At the r2SCAN+rVV10 level, NaCmCl4 in P-1 shows a hull distance of 23 meV atom⁻¹, a cohesive energy of 4.20 eV atom⁻¹, a D_calc of 4.51 g/cm³, a net magnetic moment of 0.00 μB per formula unit and a formation enthalpy with spin-orbit coupling of -2.431 eV atom⁻¹.